First-principles data

Au₄Cu₃Fe (space group No. 47) | HISS (remark: doubtful: it relaxed to a cell whose proportions differ from the given one's by over 8%) | conventional cell volume (Z = 1) 120.8 Å³
Al₉Ni₄Pt₂ (space group No. 146) | DFT-r2SCAN | conventional cell volume (hexagonal axes) 647.7 Å³ | number of formula units Z 3 | volume per atom 14.39 Å³
AsGa (space group No. 194) | GFN1-xTB (tight binding) | unit cell volume (Z = 2) 79.25 Å³
ILi (space group No. 225) | DFT-PBEsol | unit cell volume 205.6 Å³ | number of atoms in the cell 8 | volume per atom 25.70 Å³
Sc4GaN5 (space group C2/m) | PET-MAD-S 1.6 (machine-learned potential) | unit cell volume 219.0 Å³ | number of atoms in the cell 20
Al4P3As (space group P3m1) | PBEsol+D3(BJ) | volume of the conventional unit cell 164.1 Å³ | number of atoms in the cell 8
N₄Ta₃W (space group No. 187) | rev-vdW-DF2 | volume of the conventional unit cell (8 atoms) 85.38 Å³ | volume per atom 10.67 Å³
Al₅GaN₅Sb (space group No. 146) | SG4 | conventional cell volume (hexagonal axes, Z = 3) 457.7 Å³